First-principles data

YAt3 (Cmcm, #63) by rVV10 → lowest zone-centre optic mode frequency (negative when imaginary) 19.99 cm^-1